{"compound": "Ir3 Mo2 Rh3", "space_group": "Amm2", "method": "r2SCAN", "ρλ figure of merit along the worst transport axis [×10⁻¹⁶ Ω m²]": 11.2}
{"compound": "C16H8N2", "space_group": "P-1", "method": "LDA", "remark": "doubtful", "hole effective mass mh* harmonically averaged over directions [mₑ]": 3.447}
{"compound": "LaRh3B2", "space_group": "P6/mmm", "method": "r2SCAN", "remark": "without LO-TO splitting", "ω_max(Γ) [cm-1]": 549}
{"compound": "S3 Sr1", "space_group": "P-42_1m", "method": "r2SCAN", "peak center of the strongest Raman line [cm-1]": 449, "area % of the strongest Raman peak": 34, "scattering efficiency of the most intense Raman band [×10⁻⁹ per cm per sr]": 1800, "total Raman scattering efficiency S [×10⁻⁹ per cm per sr]": 5300, "directionally averaged high-frequency permittivity": 5.69}